DFT results

r²SCAN predicts that orthorhombic AcPd2Sr (Amm2) has an interband ε2 (0.5 eV) of 44, an interband ε2 (0.75 eV) of 19, an interband ε2 (1 eV) of 14, an interband ε2 (1.25 eV) of 18, an interband ε2 (1.5 eV) of 16 and an interband ε2 (2 eV) of 11. r2SCAN+rVV10 predicts that tetragonal Ag2Br7Rb2Tl (I4/mmm) has an interband ε2 (3 eV) of 0.21 and an interband ε2 (5 eV) of 1.3. r²SCAN gives tetragonal Ag4Se (I4/m) an interband ε2 (0.5 eV) of 25, an interband ε2 (0.75 eV) of 28, an interband ε2 (1 eV) of 27, an interband ε2 (1.25 eV) of 21, an interband ε2 (1.5 eV) of 17 and an interband ε2 (2 eV) of 14. r²SCAN predicts that Au3Zn2Sn2 (C2/m) has an interband ε2 (3 eV) of 10 and an interband ε2 (5 eV) of 3.6. r²SCAN predicts that Ti4CoRh (P4/mmm) has an interband ε2 (3 eV) of 16 and an interband ε2 (5 eV) of 11. r²SCAN predicts that orthorhombic Fe5Mn (Cmmm) has an interband ε2 (0.5 eV) of 52, an interband ε2 (0.75 eV) of 38, an interband ε2 (1 eV) of 21, an interband ε2 (1.25 eV) of 16, an interband ε2 (1.5 eV) of 14 and an interband ε2 (2 eV) of 15. r²SCAN gives cubic Dy4MgRh (F-43m) an interband ε2 (0.5 eV) of 88, an interband ε2 (0.75 eV) of 47, an interband ε2 (1 eV) of 39, an interband ε2 (1.25 eV) of 27, an interband ε2 (1.5 eV) of 19 and an interband ε2 (2 eV) of 19. r²SCAN predicts that tetragonal CuPd3Sr2Zn4 (P-4m2) has an interband ε2 (0.5 eV) of 56, an interband ε2 (0.75 eV) of 61, an interband ε2 (1 eV) of 44, an interband ε2 (1.25 eV) of 24, an interband ε2 (1.5 eV) of 23 and an interband ε2 (2 eV) of 11. r²SCAN predicts that tetragonal ordered Ba0.5Sr0.5Au (P4/mmm) has an interband ε2 (0.5 eV) of 37, an interband ε2 (0.75 eV) of 13, an interband ε2 (1 eV) of 9.5, an interband ε2 (1.25 eV) of 6.8, an interband ε2 (1.5 eV) of 6.3 and an interband ε2 (2 eV) of 5.2. r²SCAN predicts that YSc2Al2 (Cmcm) has an interband ε2 (3 eV) of 15 and an interband ε2 (5 eV) of 5.7. r²SCAN gives Ti4Fe7Ge6 (Im-3m) an interband ε2 (0.5 eV) of 63, an interband ε2 (0.75 eV) of 51, an interband ε2 (1 eV) of 38, an interband ε2 (1.25 eV) of 32, an interband ε2 (1.5 eV) of 25 and an interband ε2 (2 eV) of 21. r²SCAN predicts that orthorhombic B2CoNb2 (Immm) has an interband ε2 (0.5 eV) of 90, an interband ε2 (0.75 eV) of 70, an interband ε2 (1 eV) of 48, an interband ε2 (1.25 eV) of 33, an interband ε2 (1.5 eV) of 27 and an interband ε2 (2 eV) of 21.